Simulation summary

[r2SCAN meta-GGA] BaAu2Sn2 (I4/mmm): average QTAIM charge of Ba = 1.33 e, average QTAIM charge of Au = -0.84 e, average QTAIM charge of Sn = 0.18 e
[r²SCAN+U] KPbCr2F9 (Pnma): mean atoms-in-molecules (AIM) basin volume for K = 19.7 Å3, mean atoms-in-molecules (AIM) basin volume for Pb = 20.3 Å3, mean atoms-in-molecules (AIM) basin volume for Cr = 7.4 Å3, mean atoms-in-molecules (AIM) basin volume for F = 14.2 Å3
[r²SCAN+rVV10 shifted to the HSE06 gap] C5H9ClN6O2 (P21): direct optical absorption onset E_onset at 1 μm⁻¹ = 3.85 eV, computed onset energy in excess of the band gap Eg = 0.07 eV, direct optical absorption onset E_onset at 10 μm⁻¹ = 3.86 eV, direct absorption coefficient at 589 nm = 0.00 per μm, ideal PCE at 0.5 μm absorber thickness (direct transitions only) = 0.2 %
[DFT-LDA] PtRhAl2 (I-4m2) (remark: doubtful: it includes the strain energy of another functional's geometry): E_f = -0.87 eV per atom
[r2SCAN meta-GGA] Y2RuRhAl (Imm2): CIELAB lightness L* = 75, color coordinate a* = 3, CIE 1976 b* coordinate = -3, colour coordinate C* (CIELAB) = 4
[r²SCAN+rVV10] P-3m1 MgCl2(0001)/P21 Te2O5(001): separation work = 0.150 J m⁻², shortest interatomic distance across the interface = 2.99 Å, interface dipole = -0.0832 eV
[r²SCAN+rVV10] SbS2 (P21): me* (DOS) = 1.1 mₑ, CB effective density of states at room temperature = 2.7e+19 cm^-3, gap to the next-higher conduction band = 0.06 eV, effective mass (holes) = 0.77 mₑ, DOS effective mass m*_DOS (holes) = 1.2 mₑ, NV (300 K) = 3.4e+19 cm^-3
[r2SCAN meta-GGA] Sr4Ga2Si5 (P2/m): density of electronic states at εF = 0.32 per eV per atom
[r2SCAN meta-GGA] TaW (Cm): ħΩ_p = 6.6 eV, rms Fermi velocity √⟨v_F²⟩ = 0.65 ×10⁶ m/s, spin-summed Fermi-level DOS = 0.66 per eV per atom, Eliashberg coupling constant λ = 0.35, electron-phonon coupling parameter for transport = 0.33, phonon energy at 50% of the integrated transport EPC strength λtr = 18 meV
[r2SCAN meta-GGA] Ba2RuNbO6 (I4/mmm): total magnetic moment per atom = 0.10 μ_B/atom
[r²SCAN + spin-orbit coupling] caesium silver bismuth chloride double perovskite: undoped Seebeck coefficient at 900 K in the density-of-states scattering model = 623 μV/K
[r²SCAN with HSE06 band edges] Y3ScO6 (R-3), Sc vacancy, site 3b at 0 0 0.5: E_ZPL (electron capture, initial charge -2) = 4.17 eV, lattice relaxation energy for electron capture by the -2 charge state = 1.09 eV, mean energy of the phonons coupled to electron capture by a center of charge -2 = 50 meV, lower bound on the Huang–Rhys factor S for electron capture in charge state -2 = 21.9, classical NMP barrier (e⁻ capture, initial charge state -2) = 2.20 eV, PL peak position for radiative electron capture by the -2 charge state = 3.09 eV
[r²SCAN+rVV10] Tl3Pb2SbS6 (C2/m): valence-band separation Ev1 − Ev2 = 0.20 eV
[HSE12s] BaBi2O4 (Cmcm): lowest zone-center optical phonon frequency (negative if imaginary) = -183.1 cm-1
[r2SCAN meta-GGA] MnTi5Se10 (P-1): B/G = 1.39, longitudinal sound velocity = 4.07 km s⁻¹, S-wave velocity VS = 2.47 km s⁻¹, average sound velocity = 2.73 km s⁻¹, Debye temperature (ΘD) = 291 K, theoretical minimum κL = 0.64 W/mK
[GGA-PBEsol] Ag2CuInS4 (I-42m) (remark: doubtful: the average over energy may be far from the value at the Fermi level itself, and can even change the other way): DOS within ~0.2 eV of EF = 0.658 states/eV per atom